Calculated properties

* NbAu3 in P4/mmm: r2SCAN+rVV10 spin polarization of the current (negative for minority spin) 0.00 %, v_F (rms) 7.26 10⁵ m/s, smallest principal value of the plasma frequency tensor 4.61 eV, product of bulk resistivity and electron mean free path 9.3 10⁻¹⁶ Ω m², ρλ figure of merit along the optimum axis 7.6 10⁻¹⁶ Ω m², resistivity times electron mean free path along the axis where the product is largest 16.6 10⁻¹⁶ Ω m²